Calculated properties

ZnSnO$_3$ (zinc metastannate) [No. 12] / DFT-PBE / unit-cell volume 255.8 Å³ / number of formula units Z 4
Al$_2$CsF$_{15}$Ti$_2$ [No. 167] / DFT-r2SCAN / unit-cell volume (hexagonal axes, 120 atoms) 1724 Å³
RaAuSF [P4/nmm] / PET-MAD-S 1.6 (machine-learned potential) / unit-cell volume 184.4 Å³ / number of formula units Z 2
MoPt$_2$ [No. 139] / rev-vdW-DF2 / unit-cell volume 93.60 Å³ / number of atoms in the cell 6
Ba$_4$Ga$_2$O$_7$ [No. 14] / DFT-r2SCAN / unit-cell volume 1365 Å³ / number of formula units Z 6
RbMgMnCl6 [C2] / DFT-HSE06 / unit-cell volume (Z = 2) 526.9 Å³ / volume per atom 29.27 Å³
IrTi [No. 123] / DFT-HSE06 / unit-cell volume (2 atoms) 29.45 Å³ / volume per atom 14.72 Å³
In3Ga2P2As3 [Cm] / DFT-HSE06 / unit-cell volume 500.5 Å³ / number of formula units Z 2
Mg2CdZn2S5 [R3m] / PET-OMat-S (machine-learned potential) / unit-cell volume (hexagonal axes) 675.3 Å³ / number of atoms in the cell 30 / volume per atom 22.51 Å³
CN$_2$Zr$_3$ [No. 189] / DFT-PBEsol / unit-cell volume (6 atoms) 74.58 Å³ / volume per atom 12.43 Å³
scheelite-type calcium molybdate / DFT-HSE06 / unit-cell volume 315.6 Å³ / number of formula units Z 4
Ag5Al2 [P-1] / DFT-r2SCAN / unit-cell volume (7 atoms) 116.2 Å³
As$_2$C$_2$NbZr$_5$ [No. 38] / PET-OMat-S (machine-learned potential) / unit-cell volume (Z = 2) 339.2 Å³
Al$_6$La$_2$Pd$_5$Pt$_3$ [No. 6] / DFT-PBEsol / unit-cell volume (16 atoms) 277.2 Å³
P$_2$ScZr$_3$ [No. 107] / PET-OMAD-S (machine-learned potential) / unit-cell volume 216.6 Å³ / number of atoms in the cell 12
Cl$_5$NRb$_2$Tc [No. 139] / r²SCAN+rVV10 / unit-cell volume (36 atoms) 964.4 Å³
Cu3Au-type Pt$_3$Sc / DFT-r2SCAN / unit-cell volume (4 atoms) 62.92 Å³
MgCdZn2S4 [I-42m] / DFT-r2SCAN / unit-cell volume 346.2 Å³ / number of formula units Z 2
AuBa$_2$N [No. 166] / DFT-r2SCAN / unit-cell volume (hexagonal axes) 338.4 Å³ / number of atoms in the cell 12
rhombohedral tungsten disulphide / PBE+D3(BJ) / unit-cell volume (hexagonal axes) 156.5 Å³ / number of formula units Z 3
CsGeIO$_6$ [No. 149] / PBE0+SOC / unit-cell volume 151.3 Å³ / number of atoms in the cell 9
Al$_2$CaHfO$_6$ [No. 44] / MACE-MPA-0 (machine-learned potential) / unit-cell volume 204.4 Å³ / number of formula units Z 2
AlCu$_2$InS$_4$ [No. 121] / HSE12s / unit-cell volume 320.1 Å³ / number of atoms in the cell 16
Ga$_4$Mn [No. 229] / DFT-PBEsol / unit-cell volume (10 atoms) 167.4 Å³